DFT results

At the GGA-PBEsol level, pyrophanite (MnTiO3) [R-3] shows a highest phonon at Γ with LO-TO splitting of 653 cm⁻¹. According to HSE06+D3, Sc3CrO6 [R-3] has a highest phonon at Γ with LO-TO splitting of 770 cm⁻¹. At the GGA-PBEsol level, rock salt NbC (remark: the same as without the splitting, since it is a metal in PBEsol) shows a highest phonon at Γ with LO-TO splitting of 541 cm⁻¹. At the MS2 level, Nb2AlC MAX phase (remark: the same as without the splitting, since it is a metal in MS2) shows a highest phonon at Γ with LO-TO splitting of 651 cm⁻¹. At the PBE+D3 level, rutile RuO2 (remark: the same as without the splitting, since it is a metal in PBE+D3) shows a highest phonon at Γ with LO-TO splitting of 698 cm⁻¹.